Computed values

When CaRh6Bi4 in P-6m2, no. 187 is calculated with r2SCAN meta-GGA, the bulk modulus is 134 GPa. We ran r2SCAN meta-GGA on BaAgIn2Ge in I4mm, no. 107 and found that its volume is 26 Å³/atom. When Au7Zn2Ga2 in Imm2, no. 44 is calculated with r2SCAN meta-GGA, the calculated band gap is 0.0 eV. We ran r2SCAN meta-GGA on Na4MoSe5 in R-3m, no. 166 and found that its net moment is 0.0 μB/atom.